Computed values

Task: estimate the DFT (r2SCAN) result for CdS2O7 (P21/c) (at 300 K).
Answer: third-order anharmonic force in classically sampled thermal configurations as a percent of the harmonic force 13

Q: What does r2SCAN+rVV10 give for CuInSiSe4 (I-4) (at 300 K)?
A: The third-order anharmonic force in classically sampled thermal configurations as a percent of the harmonic force is 19, the percentage share of four-phonon interactions in the scattering of heat-conducting phonons is 13 and the Wigner coherence term as a percentage of total κ_L is 1.

Q: What does DFT (r2SCAN) give for beta-BeO2H2 (absolute temperature 300 K)?
A: The third-order anharmonic force in classically sampled thermal configurations as a percent of the harmonic force is 17.

Task: estimate the r2SCAN+rVV10 result for C4H4Li2O6 (Cc) (at 300 K).
Answer: third-order anharmonic force in classically sampled thermal configurations as a percent of the harmonic force 13